Calculated properties

Compound & Symmetry & Method & Result \\
\hline
CsRb$_{2}$Ca$_{2}$VMo$_{2}$O$_{12}$ & #15 & r²SCAN & volume of the unit cell (Z = 4) 1526 Å³; volume per atom 19.07 Å³ \\
Rh-Ni-Al compound RhNiAl$_{2}$ & #65 & optPBE-vdW & volume of the unit cell (Z = 2) 104.3 Å³; volume per atom 13.04 Å³ \\
Ta4Ni7Ir & C2/m & MACE-MPA-0 (machine-learned potential) & volume of the unit cell 322.3 Å³; number of atoms in the cell 24 \\
magnesium gallium sulfide Mg$_{2}$Ga$_{2}$S$_{5}$ & #164 & rVV10 & volume of the unit cell 185.5 Å³; number of formula units Z 1; volume per atom 20.62 Å³ \\
HgZn$_{3}$Se$_{3}$Te & #156 & HSE & volume of the unit cell 208.2 Å³; number of formula units Z 1 \\
Mo-Ni-Pt compound Mo$_{2}$NiPt$_{3}$ & #51 & r²SCAN & volume of the unit cell 173.0 Å³; number of formula units Z 2 \\
zinc-blende Si$_{0.5}$Ge$_{0.5}$ & - & PET-OMAD-S (machine-learned potential) & volume of the unit cell 169.6 Å³; number of atoms in the cell 8 \\
Ba3La3YO9 & R3 & r²SCAN & volume of the unit cell (hexagonal axes) 920.2 Å³; number of formula units Z 3; volume per atom 19.17 Å³ \\
Ta-V compound Ta$_{5}$V & #10 & HISS & volume of the unit cell 104.4 Å³; number of formula units Z 1; volume per atom 17.40 Å³ \\
cobalt rhodium oxide CoRh$_{3}$O$_{6}$ & #146 & r²SCAN & volume of the unit cell (hexagonal axes) 300.9 Å³; number of atoms in the cell 30 \\
W-Mo compound WMo$_{2}$ & #129 & r²SCAN & volume of the unit cell 94.35 Å³; number of formula units Z 2; volume per atom 15.72 Å³ \\
cadmium palladium bromide CdPdBr$_{5}$ & #15 & r2SCAN+rVV10 & volume of the unit cell 780.1 Å³; number of atoms in the cell 28 \\
Li2AgCuO2 & Fmmm & r²SCAN & volume of the unit cell (48 atoms) 584.2 Å³ \\
ordered Ba$_{0.5}$Sr$_{0.5}$TiO$_{3}$ & #225 & LDA & volume of the unit cell 476.0 Å³; number of atoms in the cell 40; volume per atom 11.90 Å³ \\
titanium hafnium niobium oxide TiHf$_{2}$NbO$_{8}$ & #35 & GGA-PBEsol & volume of the unit cell (24 atoms) 281.2 Å³ \\
HfCoSi3 & Cmmm & r²SCAN & volume of the unit cell 292.0 Å³; number of formula units Z 4 \\